Formula	Space group	Theory	Static refractive index n(0)	Electronic dielectric constant	Index of refraction at 589 nm	Δn (long-wavelength limit)	589 nm birefringence	Photon energy hν at the 1 per micron onset of direct absorption [eV]
LaPuBr5	P21/m	r2SCAN+rVV10 shifted to the HSE06 gap	2.62	6.86	1.94	0.676	0.208	0.67